DFT results

According to SevenNet-l3i5 (machine-learned potential), Ru4GeSi3 (Pm) has a cell volume V of 113.7 Å³, a number of atoms in the cell of 8 and a volume per atom of 14.21 Å³. At the r2SCAN+rVV10 level, AgI (P63/mmc) shows a volume of the conventional unit cell of 113.0 Å³ and a number of atoms in the cell of 4. At the r2SCAN level, NaSc(SeO3)2 (Pnma) shows a unit cell volume (Z = 4) of 573.2 Å³. At the GFN1-xTB (tight binding) level, Sn5CGe4 (I-4) shows a cell volume V (Z = 2) of 481.5 Å³ and a volume per atom of 24.08 Å³.